Within GGA-PBE, sodium selenide (Na2Se) (space group P6_3/mmc) is found to have a cell volume V of 140.8 Å³, a number of formula units Z of 2 and a volume per atom of 23.47 Å³.

YCd2 (space group P6/mmm) was studied in r2SCAN-L, where its cell volume (Z = 1) equals 73.44 Å³.

Within SevenNet-0+D3(BJ) (machine-learned potential), zirconium disulfide (ZrS2) (space group Cmc2_1) is found to have a conventional cell volume of 260.3 Å³, a number of atoms in the cell of 12 and a volume per atom of 21.69 Å³.

Pd6Au2Bi (space group C2/m) was studied in r²SCAN, where its volume of the conventional unit cell equals 298.6 Å³ and its number of formula units Z equals 2.

Within HISS, In2Ga2AsSbP2 (space group Pm) is found to have a volume of the conventional unit cell of 201.1 Å³ and a number of atoms in the cell of 8.

Within r2SCAN+D3(BJ), CSe (space group Pnma) is found to have a cell volume V (Z = 4) of 217.6 Å³.

Within DFT-LDA, Sr2MgAlIn2 (space group P1) is found to have a cell volume V of 161.8 Å³ and a number of formula units Z of 1.

Within r2SCAN+D3, CuMg(OH)4 (space group Pm) is found to have a conventional cell volume of 84.20 Å³ and a number of atoms in the cell of 10.

MoCo3 (space group Pm-3m) was studied in r²SCAN, where its cell volume equals 45.20 Å³ and its number of atoms in the cell equals 4.

Within r²SCAN, AgAuCd2 (space group Fm-3m) is found to have a conventional cell volume (16 atoms) of 299.5 Å³.

CsNO3 (space group P31) was studied in r²SCAN, where its cell volume V (45 atoms) equals 798.8 Å³ and its volume per atom equals 17.75 Å³.

Within r2SCAN+rVV10, MgGaPSe (space group R3m) is found to have a unit cell volume (hexagonal axes, Z = 3) of 275.2 Å³.

NaCoF3 (space group Cmcm) was studied in GGA-PBEsol, where its unit cell volume equals 225.4 Å³ and its number of formula units Z equals 4.

CoNiAl2 (space group Fm-3m) was studied in HSE, where its unit-cell volume (Z = 4) equals 190.5 Å³.

Within r2SCAN+U, FeV(BO3)2 (space group R32) is found to have a volume of the unit cell (hexagonal axes) of 540.0 Å³ and a number of atoms in the cell of 60.

Within GGA-PBEsol, K4LiCuAsP (space group Cm) is found to have a unit cell volume of 438.5 Å³ and a number of formula units Z of 2.

Within GGA-PBEsol, MnAg8Cu2 (space group C2/m) is found to have a volume of the unit cell (Z = 2) of 341.9 Å³.

HfZr2Se4S2 (space group P-3m1) was studied in r2SCAN+rVV10, where its conventional cell volume (9 atoms) equals 220.5 Å³.

Within r²SCAN, Lu6Ni2Ga (space group Immm) is found to have a volume of the conventional unit cell (Z = 4) of 805.3 Å³ and a volume per atom of 22.37 Å³.

Hf2I5Br (space group Amm2) was studied in rev-vdW-DF2, where its unit cell volume equals 571.3 Å³, its number of formula units Z equals 2 and its volume per atom equals 35.71 Å³.

ZnGeO3 (space group P21/m) was studied in MACE-MPA-0+D3(BJ) (machine-learned potential), where its unit cell volume (10 atoms) equals 124.0 Å³ and its volume per atom equals 12.40 Å³.

hcp erbium was studied in DFT-LDA, where its conventional cell volume equals 55.12 Å³ and its number of atoms in the cell equals 2.

BeS (space group P4/nmm) was studied in rev-vdW-DF2, where its cell volume equals 63.07 Å³ and its number of atoms in the cell equals 4.

HfTiSi2O8 (space group Immm) was studied in GGA-PBE, where its cell volume V equals 237.5 Å³ and its number of atoms in the cell equals 24.